BaAgIn3 in I4mm | r²SCAN | unscreened free-carrier plasma energy ħω_p: 5.26 eV | lowest bare plasma energy over all polarisations: 4.57 eV | lowest volume plasmon energy Ep: 10.22 eV | −ε′/ε″ (633 nm): 0.39 | αs (opaque sample): 38 % | VLT (10 nm film): 30 %
V4SiC3 in P63/mmc | r²SCAN | unscreened free-carrier plasma energy ħω_p: 3.74 eV | lowest bare plasma energy over all polarisations: 3.55 eV | lowest volume plasmon energy Ep: 13.27 eV | αs (opaque sample): 42 % | VLT (10 nm film): 26 % | energy width ΔE of the hyperbolic window: 0.00 eV
Mg2SnN in P63/mmc | r²SCAN | unscreened free-carrier plasma energy ħω_p: 6.18 eV | lowest bare plasma energy over all polarisations: 1.96 eV | lowest volume plasmon energy Ep: 10.64 eV | −ε′/ε″ (633 nm): 0.97 | αs (opaque sample): 38 %
Y3Cu9Zn2 in Immm | r²SCAN | unscreened free-carrier plasma energy ħω_p: 4.38 eV | lowest bare plasma energy over all polarisations: 3.82 eV | lowest volume plasmon energy Ep: 12.91 eV | −ε′/ε″ (633 nm): 0.80 | αs (opaque sample): 30 % | VLT (10 nm film): 31 %
Y4Pd12Cu in Im-3m | r²SCAN | unscreened free-carrier plasma energy ħω_p: 3.71 eV | lowest volume plasmon energy Ep: 9.09 eV | αs (opaque sample): 48 % | VLT (10 nm film): 16 % | average interband ε₂ between 800 and 2500 nm: 13
Na3Cl in P4/mmm | r2SCAN+rVV10 | unscreened free-carrier plasma energy ħω_p: 3.93 eV | lowest bare plasma energy over all polarisations: 1.43 eV | lowest volume plasmon energy Ep: 3.56 eV | interband absorption onset energy: 0.73 eV | transparency bandwidth above the plasmon resonance: 4.89 eV | −ε′/ε″ (633 nm): 0.61
HoPdSn in P-62m | r²SCAN | unscreened free-carrier plasma energy ħω_p: 3.13 eV | lowest bare plasma energy over all polarisations: 2.63 eV | lowest volume plasmon energy Ep: 14.17 eV | −ε′/ε″ (633 nm): 0.10 | αs (opaque sample): 47 % | VLT (10 nm film): 29 %
Ru6Ga5Al in Cmmm | r²SCAN | unscreened free-carrier plasma energy ħω_p: 6.81 eV | lowest bare plasma energy over all polarisations: 6.61 eV | lowest volume plasmon energy Ep: 1.99 eV | transparency bandwidth above the plasmon resonance: 0.00 eV | −ε′/ε″ (633 nm): 0.20 | αs (opaque sample): 34 %
NbRh2Zn in Pmmn | r²SCAN | unscreened free-carrier plasma energy ħω_p: 4.26 eV | lowest bare plasma energy over all polarisations: 3.30 eV | lowest volume plasmon energy Ep: 14.29 eV | αs (opaque sample): 41 % | VLT (10 nm film): 14 % | energy width ΔE of the hyperbolic window: 0.00 eV
La3GeTe2 in Immm | r2SCAN+rVV10 | unscreened free-carrier plasma energy ħω_p: 3.33 eV | lowest bare plasma energy over all polarisations: 3.21 eV | lowest volume plasmon energy Ep: 0.92 eV | transparency bandwidth above the plasmon resonance: 0.02 eV | αs (opaque sample): 65 % | VLT (10 nm film): 47 %
ZrAu in P4/nmm | r²SCAN | unscreened free-carrier plasma energy ħω_p: 4.46 eV | lowest bare plasma energy over all polarisations: 3.94 eV | lowest volume plasmon energy Ep: 13.32 eV | αs (opaque sample): 46 % | VLT (10 nm film): 18 % | energy width ΔE of the hyperbolic window: 0.00 eV
Mg2ZrIn5 in I4/mmm | r²SCAN | unscreened free-carrier plasma energy ħω_p: 6.35 eV | lowest bare plasma energy over all polarisations: 5.91 eV | lowest volume plasmon energy Ep: 11.94 eV | −ε′/ε″ (633 nm): 0.43 | αs (opaque sample): 26 % | VLT (10 nm film): 15 %
Ca3Pd2Ge7 in Cmmm | r²SCAN | unscreened free-carrier plasma energy ħω_p: 4.96 eV | lowest bare plasma energy over all polarisations: 2.94 eV | lowest volume plasmon energy Ep: 14.10 eV | −ε′/ε″ (633 nm): 0.60 | αs (opaque sample): 34 % | VLT (10 nm film): 29 %
MgAu3In in Cm | r²SCAN | unscreened free-carrier plasma energy ħω_p: 6.53 eV | lowest bare plasma energy over all polarisations: 6.10 eV | −ε′/ε″ (633 nm): 0.98 | αs (opaque sample): 24 % | VLT (10 nm film): 19 % | energy width ΔE of the hyperbolic window: 0.00 eV
Ca3Mg3In8 in Immm | r²SCAN | unscreened free-carrier plasma energy ħω_p: 3.93 eV | lowest bare plasma energy over all polarisations: 3.35 eV | lowest volume plasmon energy Ep: 11.43 eV | −ε′/ε″ (633 nm): 0.19 | αs (opaque sample): 34 % | VLT (10 nm film): 14 %
Ca4Rh7P6 in Im-3m | r²SCAN | unscreened free-carrier plasma energy ħω_p: 1.93 eV | lowest volume plasmon energy Ep: 17.24 eV | αs (opaque sample): 45 % | VLT (10 nm film): 21 % | average interband ε₂ between 800 and 2500 nm: 33